Computed values

When HfPtZn (Cmcm) is calculated with DFT-PBEsol, the magnetic moment per atom is 0.00 Bohr magnetons per atom.
We ran DFT-PBEsol on tetragonal LaPd6Bi (P4/mmm, no. 123) and found that its volume per atom is 17.4 A^3/atom.
We ran r2SCAN+rVV10 on Sb10S3 (R-3m) (remark: metallic, and in good metals electrons carry most of the heat) and found that its bulk modulus divided by modulus of rigidity is 1.60, its compressional wave velocity is 3.46 km s⁻¹, its transverse sound velocity is 2.02 km s⁻¹, its average sound velocity is 2.24 km s⁻¹, its Debye temperature is 219 K and its glass limit of κ_lat is 0.45 W/m·K.
When P63/mmc Hf(0001) on P63mc BeO(0001)A is calculated with r2SCAN+rVV10 with HSE06 band edges (remark: this method failed a lab check: a barrier's change between two metals on one substrate), the n-type Schottky barrier is 4.27 eV and the p-type Schottky barrier is 5.33 eV.
When tetragonal ZnV2O4 is calculated with PBEsol+DMFT, the largest paramagnetic-state d-shell local moment at long times is 1.870 μ_B and the maximum instantaneous local moment of a d shell is 2.127 μ_B.
When triclinic Li2NiNpO6 (P1, no. 1) is calculated with r2SCAN+U, the magnitude of the Ni spin magnetic moment with spin-orbit coupling is 1.08 μ_B and the total ms (with SOC) is 1.02 μB per formula unit.
We ran DFT (r2SCAN) on tetragonal RbMgBi (P4/nmm, no. 129) and found that its highest Γ-point phonon frequency of the simulation cell is 244.9 cm^-1.
We ran DFT (r2SCAN) on cubic La2CuIn (Fm-3m, no. 225) and found that its magnetization is 0.025 T and its spin polarisation P(EF) is 27 %.
When the triclinic Sr13Rh2(10-3) surface (P-1, no. 2) (outermost layer Sr, subsurface Sr11Rh2) is calculated with DFT (r2SCAN), the change in distance of the outermost Sr atoms from the slab midplane on relaxation is 0.02 angstrom.
We ran HSE06+D3 on Sc2CI2 (P-3m1) (-1% biaxial strain in the (0001) plane) and found that its volume per atom is 22.9 A^3/atom.
We ran DFT (r2SCAN) on rhombohedral perovskite PrAlO3 and found that its phonon cut-off frequency ν_max is 770 cm^-1, its average phonon frequency ⟨ω⟩ is 384 cm^-1, its Debye temperature from the first moment of the phonon density of states is 737 K, its largest phonon band gap is 7 cm^-1, its energy of zero-point lattice vibrations is 71.4 meV atom⁻¹ and its gravimetric heat capacity at constant volume (298 K) is 0.427 J g⁻¹ K⁻¹.
We ran DFT (r2SCAN) on the tetragonal Mo5Ge3(100) surface (I4/mcm, no. 140) and found that its surface formation energy is 1.74 J/m2.
When In4NP2As (Pmm2) is calculated with PET-OMAD-S (machine-learned potential), the lowest optical phonon frequency at Γ (imaginary shown as negative) is 45.05 cm^-1.
When trigonal MgNiMnF6 (P-31c, no. 163) is calculated with r2SCAN+U, the mh* (ab plane) is 10 m₀ and the effective mass of holes in the c direction is 4.3 m₀.
When ZrGeO4 (Cmmm) (+1.5% biaxial strain in the (001) plane) is calculated with DFT (r2SCAN), the lowest optical phonon frequency at Γ (imaginary shown as negative) is 148.6 cm^-1, the one-third of the trace of the high-frequency dielectric tensor is 4.513 and the static refractive index n(0) averaged over directions is 2.124.
As measured, FeBeSi (Γ) has a density of 5.13 g/cm³. When tetragonal FeBeSi (I4mm, no. 107) is calculated with DFT (r2SCAN), the density is 5.40 g/cc, the E_hull (compound itself excluded from the hull) is 17 meV atom⁻¹ and the cohesive energy Ec is 4.63 eV per atom.